| formula | space group | theory | hole density of states mass [m_e] | effective density of valence states at 300 K [per cm³] | distance to the next valence band [eV] |
|---|---|---|---|---|---|
| CH8BeF4LiNO | P2_1/c | r2SCAN+rVV10 | 20 | 2.3e+21 | 0.00 |